Computed values

## orthorhombic Mn3Zn (Pmmn, orthorhombic)
r2SCAN results
total magnetic moment: 3.91 μB/formula unit

## hexagonal Y2PdSb2 (P63mc, hexagonal)
r2SCAN results
magnetic moment per formula unit: 0.00 μB

## tetragonal ThIrSi (I41md, tetragonal)
r2SCAN results
total spin moment per formula unit: 0.00 μB

## Co2B (I4/mcm)
LDA results
total spin moment: 1.56 μB/formula unit

## monoclinic Sr5Rh2 (C2/c, monoclinic)
r2SCAN results
magnetic moment: 0.00 μB/formula unit

## trigonal Ni6Cu3GaSi2 (P-3m1, trigonal)
r2SCAN results
magnetic moment: 0.00 μB/formula unit

## cubic Zr4N3H (Pm-3m, cubic)
r2SCAN results
net moment m per formula unit: 0.00 Bohr magnetons

## Li4ThBi2Te (R-3m)
r2SCAN+rVV10 results
total spin moment: 0.00 μB/formula unit

## orthorhombic Zr3Si2S (Pmmn, orthorhombic)
r2SCAN results
magnetic moment: 0.00 μB/formula unit

## tetragonal NaTlTe (P4/nmm, tetragonal)
HSE06+D3 results
net moment: 0.00 μB/formula unit

## monoclinic Ba3Ag3Zn (C2/m, monoclinic)
r2SCAN results
magnetic moment: 0.00 μB per formula unit

## monoclinic Pd7Ga3 (C2/m, monoclinic)
r2SCAN results
M_tot: 0.00 μB per formula unit